MgZn2WO6 (space group R3, rhombohedral) / DFT-r2SCAN / one-dimensional r.m.s. amplitude of vibration of magnesium atoms at 0 K 0.050 Å / one-dimensional r.m.s. amplitude of vibration of zinc atoms at 0 K 0.047 Å / one-dimensional r.m.s. amplitude of vibration of tungsten atoms at 0 K 0.027 Å / one-dimensional r.m.s. amplitude of vibration of oxygen atoms at 0 K 0.055 Å
La2Cu2O5 (space group P42/m) / DFT-r2SCAN / one-dimensional r.m.s. amplitude of vibration of lanthanum atoms at 0 K 0.032 Å / one-dimensional r.m.s. amplitude of vibration of copper atoms at 0 K 0.040 Å / one-dimensional r.m.s. amplitude of vibration of oxygen atoms at 0 K 0.057 Å
Ru3Al2B2 (space group Cmmm) / DFT-r2SCAN / one-dimensional r.m.s. amplitude of vibration of ruthenium atoms at 0 K 0.033 Å / one-dimensional r.m.s. amplitude of vibration of aluminum atoms at 0 K 0.046 Å / one-dimensional r.m.s. amplitude of vibration of boron atoms at 0 K 0.058 Å
L10 MnPt / DFT-r2SCAN / one-dimensional r.m.s. amplitude of vibration of manganese atoms at 0 K 0.040 Å / one-dimensional r.m.s. amplitude of vibration of platinum atoms at 0 K 0.029 Å
Bi4VTe7 (space group P-3m1, trigonal) / r2SCAN+rVV10 / one-dimensional r.m.s. amplitude of vibration of bismuth atoms at 0 K 0.038 Å / one-dimensional r.m.s. amplitude of vibration of vanadium atoms at 0 K 0.048 Å / one-dimensional r.m.s. amplitude of vibration of tellurium atoms at 0 K 0.041 Å
Cr2ReO6 (space group P42/mnm, tetragonal) / r2SCAN+U / one-dimensional r.m.s. amplitude of vibration of chromium atoms at 0 K 0.035 Å / one-dimensional r.m.s. amplitude of vibration of rhenium atoms at 0 K 0.024 Å / one-dimensional r.m.s. amplitude of vibration of oxygen atoms at 0 K 0.050 Å
Ba3Se4I2 (space group C2/c, monoclinic) / r2SCAN+rVV10 / one-dimensional r.m.s. amplitude of vibration of barium atoms at 0 K 0.043 Å / one-dimensional r.m.s. amplitude of vibration of selenium atoms at 0 K 0.048 Å / one-dimensional r.m.s. amplitude of vibration of iodine atoms at 0 K 0.050 Å
MnSO4 (space group Pmn21) / r2SCAN+U / one-dimensional r.m.s. amplitude of vibration of manganese atoms at 0 K 0.048 Å / one-dimensional r.m.s. amplitude of vibration of sulfur atoms at 0 K 0.042 Å / one-dimensional r.m.s. amplitude of vibration of oxygen atoms at 0 K 0.061 Å
double perovskite Tb2NiMnO6 / r2SCAN+U / one-dimensional r.m.s. amplitude of vibration of terbium atoms at 0 K 0.030 Å / one-dimensional r.m.s. amplitude of vibration of nickel atoms at 0 K 0.037 Å / one-dimensional r.m.s. amplitude of vibration of manganese atoms at 0 K 0.033 Å / one-dimensional r.m.s. amplitude of vibration of oxygen atoms at 0 K 0.053 Å
o-Fe3B / DFT-r2SCAN / one-dimensional r.m.s. amplitude of vibration of iron atoms at 0 K 0.039 Å / one-dimensional r.m.s. amplitude of vibration of boron atoms at 0 K 0.058 Å
Na2CoSe2 (space group Ibam, orthorhombic) / DFT-r2SCAN / one-dimensional r.m.s. amplitude of vibration of sodium atoms at 0 K 0.077 Å / one-dimensional r.m.s. amplitude of vibration of cobalt atoms at 0 K 0.049 Å / one-dimensional r.m.s. amplitude of vibration of selenium atoms at 0 K 0.049 Å
TlScTe2 (space group R-3m, rhombohedral) / r2SCAN+rVV10 / one-dimensional r.m.s. amplitude of vibration of thallium atoms at 0 K 0.045 Å / one-dimensional r.m.s. amplitude of vibration of scandium atoms at 0 K 0.051 Å / one-dimensional r.m.s. amplitude of vibration of tellurium atoms at 0 K 0.040 Å
Y2Ag2Te3Se (space group Cm) / r2SCAN+rVV10 / one-dimensional r.m.s. amplitude of vibration of silver atoms at 0 K 0.054 Å / one-dimensional r.m.s. amplitude of vibration of yttrium atoms at 0 K 0.043 Å / one-dimensional r.m.s. amplitude of vibration of tellurium atoms at 0 K 0.040 Å / one-dimensional r.m.s. amplitude of vibration of selenium atoms at 0 K 0.045 Å
K2AgCaBr5 (space group Cmc21, orthorhombic) / r2SCAN+rVV10 / one-dimensional r.m.s. amplitude of vibration of potassium atoms at 0 K 0.070 Å / one-dimensional r.m.s. amplitude of vibration of silver atoms at 0 K 0.068 Å / one-dimensional r.m.s. amplitude of vibration of calcium atoms at 0 K 0.057 Å / one-dimensional r.m.s. amplitude of vibration of bromine atoms at 0 K 0.054 Å
rocksalt GaN (space group Fm-3m, cubic) / DFT-r2SCAN / one-dimensional r.m.s. amplitude of vibration of gallium atoms at 0 K 0.036 Å / one-dimensional r.m.s. amplitude of vibration of nitrogen atoms at 0 K 0.054 Å
Cm6HfO12 (space group R-3, rhombohedral) / DFT-r2SCAN / rms vibrational amplitude of curium atoms along a single axis at 0 K 0.027 Å / one-dimensional r.m.s. amplitude of vibration of hafnium atoms at 0 K 0.028 Å / one-dimensional r.m.s. amplitude of vibration of oxygen atoms at 0 K 0.058 Å
La3YV4O16 (space group C222, orthorhombic) / DFT-r2SCAN / one-dimensional r.m.s. amplitude of vibration of lanthanum atoms at 0 K 0.033 Å / one-dimensional r.m.s. amplitude of vibration of yttrium atoms at 0 K 0.037 Å / one-dimensional r.m.s. amplitude of vibration of vanadium atoms at 0 K 0.038 Å / one-dimensional r.m.s. amplitude of vibration of oxygen atoms at 0 K 0.063 Å
Y2MnCrO6 (space group P21/c, monoclinic) / r2SCAN+U / one-dimensional r.m.s. amplitude of vibration of yttrium atoms at 0 K 0.035 Å / one-dimensional r.m.s. amplitude of vibration of manganese atoms at 0 K 0.036 Å / one-dimensional r.m.s. amplitude of vibration of chromium atoms at 0 K 0.035 Å / one-dimensional r.m.s. amplitude of vibration of oxygen atoms at 0 K 0.054 Å
MgCdTeSe (space group Cc, monoclinic) / r2SCAN+rVV10 / one-dimensional r.m.s. amplitude of vibration of magnesium atoms at 0 K 0.062 Å / one-dimensional r.m.s. amplitude of vibration of cadmium atoms at 0 K 0.048 Å / one-dimensional r.m.s. amplitude of vibration of tellurium atoms at 0 K 0.043 Å / one-dimensional r.m.s. amplitude of vibration of selenium atoms at 0 K 0.047 Å
Mg2HgZnSe4 (space group I-42m, tetragonal) / r2SCAN+rVV10 / one-dimensional r.m.s. amplitude of vibration of magnesium atoms at 0 K 0.061 Å / one-dimensional r.m.s. amplitude of vibration of mercury atoms at 0 K 0.045 Å / one-dimensional r.m.s. amplitude of vibration of zinc atoms at 0 K 0.050 Å / one-dimensional r.m.s. amplitude of vibration of selenium atoms at 0 K 0.045 Å
KGa2Cl7 (space group Pna21, orthorhombic) / r2SCAN+rVV10 / one-dimensional r.m.s. amplitude of vibration of potassium atoms at 0 K 0.079 Å / one-dimensional r.m.s. amplitude of vibration of gallium atoms at 0 K 0.052 Å / one-dimensional r.m.s. amplitude of vibration of chlorine atoms at 0 K 0.070 Å
Ga2TeSeS (space group Cc, monoclinic) / r2SCAN+rVV10 / one-dimensional r.m.s. amplitude of vibration of gallium atoms at 0 K 0.046 Å / one-dimensional r.m.s. amplitude of vibration of tellurium atoms at 0 K 0.039 Å / one-dimensional r.m.s. amplitude of vibration of selenium atoms at 0 K 0.044 Å / one-dimensional r.m.s. amplitude of vibration of sulfur atoms at 0 K 0.060 Å
Sr2BiRuO6 (space group P21/c, monoclinic) / DFT-r2SCAN / one-dimensional r.m.s. amplitude of vibration of strontium atoms at 0 K 0.043 Å / one-dimensional r.m.s. amplitude of vibration of bismuth atoms at 0 K 0.032 Å / one-dimensional r.m.s. amplitude of vibration of ruthenium atoms at 0 K 0.031 Å / one-dimensional r.m.s. amplitude of vibration of oxygen atoms at 0 K 0.064 Å
CuAuF5 (space group C2/c) / r2SCAN+rVV10 / one-dimensional r.m.s. amplitude of vibration of copper atoms at 0 K 0.047 Å / one-dimensional r.m.s. amplitude of vibration of gold atoms at 0 K 0.036 Å / one-dimensional r.m.s. amplitude of vibration of fluorine atoms at 0 K 0.066 Å